Au3InBi2 [Cmcm] by Meep, on r²SCAN+rVV10 -> wire-grid extinction ratio at 193 nm 9.6 dB, wire-grid transmittance at 193 nm 24 %
In4GaN5 [P42/mnm], gap: HSE06, wavelength: 193, period: 100, width: 30, height: 170 by Meep, on r²SCAN+rVV10 with the gap of HSE06 -> wire-grid extinction ratio at 193 nm 50.7 dB, wire-grid transmittance at 193 nm 23 %
orthorhombic inverse perovskite Ca3SiO [Pnma] by Meep, on r²SCAN with the gap of HSE06 -> wire-grid extinction ratio at 193 nm 12.4 dB, wire-grid transmittance at 193 nm 24 %